Q: What does r2SCAN give for Ce$_3$Rh$_3$Si$_2$ [Pnma, No. 62]?
A: The ΔE$_{hull}$ is 10 meV per atom, the E$_{coh}$ is 5.66 eV per atom, the density of states at the Fermi energy is 1.07 per eV per atom, the bare electronic specific heat coefficient γ is 20.16 mJ/(mol K²) and the density is 7.92 g/cm^3.

Task: estimate the r2SCAN result for Mg$_3$Au$_2$Ga [Immm, No. 71].
Answer: ΔE$_{hull}$ 52 meV per atom, E$_{coh}$ 2.90 eV per atom, density of states at the Fermi energy 0.30 per eV per atom, bare electronic specific heat coefficient γ 4.20 mJ/(mol K²), density 7.82 g/cm^3 and formation energy E$_f$ calculated with spin–orbit coupling (SOC) -0.439 eV per atom

Task: estimate the r2SCAN+rVV10 result for ZnSb [Imm2, No. 44].
Answer: ΔE$_{hull}$ 39 meV per atom, E$_{coh}$ 2.26 eV per atom, density of states at the Fermi energy 0.25 per eV per atom, bare electronic specific heat coefficient γ 1.18 mJ/(mol K²), density 6.13 g/cm^3 and formation energy E$_f$ calculated with spin–orbit coupling (SOC) -0.017 eV per atom
When ZnSb (Pbca) is measured, the density is 6.33 g/cm³ (300 K) and the formation enthalpy is -3.6 kcal/mol, or -0.0781 eV/atom (298 K).

Task: estimate the r2SCAN result for DyPt₂Si₂ [I4/mmm, No. 139] (remark: 4f levels left out).
Answer: ΔE$_{hull}$ 72 meV per atom, density of states at the Fermi energy 0.52 per eV per atom, bare electronic specific heat coefficient γ 6.15 mJ/(mol K²), density 11.88 g/cm^3 and formation energy E$_f$ calculated with spin–orbit coupling (SOC) -1.074 eV per atom